Computed values

formula; symmetry; system; functional; result
tetragonal Mg4RhNi; I422; neutral oxygen interstitial (O_i), 24-atom cell; HSEsol; electronic density of states near the Fermi level (within about 0.4 eV) 0.283 states/eV per atom
tetragonal Ba2MoO4; I4/mmm; neutral oxygen vacancy (V_O) (next to 2 Mo), 35-atom cell; TM; electronic density of states near the Fermi level (within about 0.4 eV) 0.490 states/eV per atom
monoclinic CoNi5; P2/m; -; r2SCAN meta-GGA; "electronic density of states near the Fermi level (within about 0.4 eV) 1.061 states/eV per atom; spin polarisation near the Fermi level -75.30 %; highest Γ-point phonon frequency of the simulation cell 300.0 cm^-1; max. atomic spin moment m_s 1.990 μ_B"
tetragonal ordered Ta0.5Nb0.5Zn2Tl; P4/mmm; 1 + 1 superlattice; DFT (PBEsol); electronic density of states near the Fermi level (within about 0.4 eV) 0.313 states/eV per atom
monoclinic WAlO4; P2_1/c; -; AM05; electronic density of states near the Fermi level (within about 0.4 eV) 0.466 states/eV per atom
orthorhombic CoFeBi2O8; Cmmm; +1.5% biaxial strain in the (100) plane; optPBE-vdW; "electronic density of states near the Fermi level (within about 0.4 eV) 0.401 states/eV per atom; spin polarisation near the Fermi level -45.10 %"
tetragonal Hf12ZrAl3; P4/mmm; neutral aluminum-on-hafnium antisite (Al_Hf) (site 2 of 5), 32-atom cell; DFT (PBEsol); electronic density of states near the Fermi level (within about 0.4 eV) 0.975 states/eV per atom
monoclinic ZrScRh10; C2/m; -2.25% uniaxial strain along [100]; r2SCAN meta-GGA; "electronic density of states near the Fermi level (within about 0.4 eV) 1.069 states/eV per atom; strain energy 5.046 meV/atom; applied uniaxial stress (σ > 0 for tension) -4.968 GPa"
Ni2PdAuSn2; P4/nmm; -; HSE06 hybrid DFT; electronic density of states near the Fermi level (within about 0.4 eV) 0.422 states/eV per atom
monoclinic NbMoAs4; P2/m; +2.25% shear strain between [010] and [001]; revTPSS; electronic density of states near the Fermi level (within about 0.4 eV) 0.366 states/eV per atom
monoclinic In3GaAs2NSb; Cm; -; DFT (PBEsol); electronic density of states near the Fermi level (within about 0.4 eV) 0.208 states/eV per atom
PtAgBi2; P-3m1; -; r2SCAN meta-GGA; electronic density of states near the Fermi level (within about 0.4 eV) 0.359 states/eV per atom